Calculated properties

Compound; Space group; Method; Result
ScNiZn3; Pm-3m; r2SCAN meta-GGA; "C11 154 GPa; C12 86.4 GPa; C44 78.3 GPa"
MnFeB2; Pmc21; r2SCAN meta-GGA; "C44 170 GPa; C55 198 GPa; C66 191 GPa"
KCoAsO4; R-3; r²SCAN+U; "C11 125 GPa; C12 52.7 GPa; C13 33.3 GPa; C33 117 GPa; C44 18.3 GPa; C14 2.3 GPa"
Na6ZnSn2; C2/m; r2SCAN meta-GGA; "C44 6.4 GPa; C55 9.4 GPa; C66 14.9 GPa; C15 1.8 GPa; C25 -4.3 GPa; C35 7.7 GPa"
BaAg3Al5; Cmcm; r2SCAN meta-GGA; "C44 24.0 GPa; C55 40.7 GPa; C66 40.7 GPa"
Sb3Te2Se2; C2/m; r²SCAN+rVV10; "C44 9.1 GPa; C55 18.2 GPa; C66 11.6 GPa; C15 -2.5 GPa; C25 2.0 GPa; C35 9.2 GPa"
CeMg3; Fm-3m; r2SCAN meta-GGA; "C11 62.1 GPa; C12 24.4 GPa; C44 42.0 GPa"
CrZn6; Fm-3m; r2SCAN meta-GGA; "C11 126 GPa; C12 62.6 GPa; C44 66.7 GPa"